DFT results

PmAu5Zn [P4/nmm, no. 129] | r²SCAN (remark: 4f moments left out) | total magnetic moment: 0.00 μB/formula unit
Fe2Ni5Zn [I4/mmm, no. 139] | r²SCAN | total magnetic moment: 8.22 μB per formula unit
LaAcMo2N6 [Pm] | r2SCAN+D4 | total magnetic moment: 0.00 μB/formula unit
Ra2LaOsO6 [Fm-3m, no. 225] | optB86b-vdW (remark: not the ground state) | total spin moment per formula unit: 2.87 μB
RuIrSe4 [Pmn2_1, no. 31] | r2SCAN+rVV10 | total magnetization: 0.00 μB per formula unit
Ag2HgF5 [C2/c, no. 15] | r²SCAN (remark: the magnetic order is undecided) | magnetic moment: 0.00 μB per formula unit
CoPtAg2Al4 [P4mm, no. 99] | HSE (remark: another spin order may be lower) | net moment per formula unit: 1.04 μB
Co3Pd2Ni2 [R3m] | r²SCAN (remark: another spin order may be lower) | net magnetic moment: 8.00 μB per formula unit
AlMoO3 [R32, no. 155] | r2SCAN+U | total spin moment: 0.00 μB/formula unit
Ba2ErTaO6 [Fm-3m, no. 225] | HSE (remark: another spin order may be lower) | magnetic moment: 3.0 μB per formula unit
pyrite-type RuS2 [Pa-3] | r²SCAN | net magnetic moment per f.u.: 0.00 μ_B
diiron arsenide [P2_1/c, no. 14] | r²SCAN | magnetic moment: 0.00 μB per formula unit
Ti5AuIn4 [P4/mmm, no. 123] | r²SCAN | magnetic moment per formula unit: 0.00 μB
MnFe2As [Fm-3m, no. 225] | r²SCAN | magnetic moment: 0.00 μB per formula unit
Pd2S3 [Pmmn] | r2SCAN+rVV10 | total spin moment per formula unit: 0.00 μB
Y2Co8SiGe [Immm, no. 71] | GGA-PBEsol (remark: another spin order may be lower) | magnetic moment: 6.25 μB per formula unit